Calculated properties

r2SCAN+rVV10 gives Rb2LiSbCl6 (Fm-3m) an energy above the convex hull of 17 meV atom⁻¹, a cohesive energy of 3.20 eV atom⁻¹, a ρ of 3.13 g cm⁻³ and a formation energy with SOC of -1.804 eV atom⁻¹.
r2SCAN predicts that tetragonal Al2BeN4Si (I-42m) has an energy above the convex hull of 50 meV atom⁻¹, a cohesive energy of 5.82 eV atom⁻¹ and a ρ of 3.25 g cm⁻³.
r2SCAN+U gives triclinic iron oxide (Fe38O39) (P-1) an energy above the convex hull of 26 meV atom⁻¹ and a ρ of 5.77 g cm⁻³.
r2SCAN gives rhombohedral calcium gallium arsenide (CaGa2As2) (R-3m) an energy above the convex hull of 0.0 meV atom⁻¹, a cohesive energy of 3.48 eV atom⁻¹ and a ρ of 4.77 g cm⁻³. When CaGa2As2 (trigonal) is measured, the density is 4.793 g/cm³ (200 K, calculated from X-ray cell).
r2SCAN+rVV10 predicts that monoclinic C10H14Cl2F5N3Ti (C2/c) has an energy above the convex hull of 392 meV atom⁻¹, a cohesive energy of 4.46 eV atom⁻¹ and a ρ of 1.78 g cm⁻³.
r2SCAN+U predicts that triclinic FFe2Li2O9P2 (P1) has an energy above the convex hull of 56 meV atom⁻¹ and a ρ of 3.41 g cm⁻³.
r2SCAN+rVV10 gives orthorhombic OS3Sn4 (Pmn21) an energy above the convex hull of 118 meV atom⁻¹, a cohesive energy of 3.88 eV atom⁻¹, a ρ of 4.89 g cm⁻³ and a formation energy with SOC of -0.629 eV atom⁻¹.
r2SCAN predicts that orthorhombic ordered Na2AgAs0.5P0.5 (Amm2) has an energy above the convex hull of 1 meV atom⁻¹, a cohesive energy of 2.49 eV atom⁻¹ and a ρ of 3.89 g cm⁻³.